DFT results

With HSE06 with spin–orbit coupling, we obtain for electrons in SrNb8O14 (Pbam) a peak relaxation-time-normalized power factor at 300 K of 5.7 ×10¹⁰ W/(m K² s), a peak relaxation-time-normalized power factor at 600 K of 14 ×10¹⁰ W/(m K² s) and a peak relaxation-time-normalized power factor at 900 K of 22 ×10¹⁰ W/(m K² s).